Simulation summary

Task: estimate the r2SCAN+rVV10 result for Eu4OI6 (space group P63mc).
Answer: sizes of spin moments (with spin-orbit coupling, Eu) 6.69 μB and net spin moment (with spin-orbit coupling) 27.92 μB per formula unit

Q: What does r2SCAN meta-GGA give for Pd5Pt7 (space group No. 12)?
A: The sizes of spin moments (with spin-orbit coupling, Pd) is 0.00 μB, the sizes of spin moments (with spin-orbit coupling, Pt) is 0.00 μB and the net spin moment (with spin-orbit coupling) is 0.00 μB per formula unit.